Compound, Space group, Method, Result
hcp Au, P6_3/mmc, optB86b-vdW, unit cell volume 35.06 Å³; number of atoms in the cell 2
GePtO4, I4_1md, LDA, conventional cell volume (Z = 4) 235.3 Å³; volume per atom 9.805 Å³
CrFe2SnGe2, Amm2, r²SCAN, conventional cell volume 194.4 Å³; number of atoms in the cell 12
In3GaPSb3, Amm2, PET-MAD-S 1.6 (machine-learned potential), unit-cell volume 495.3 Å³; number of formula units Z 2; volume per atom 30.96 Å³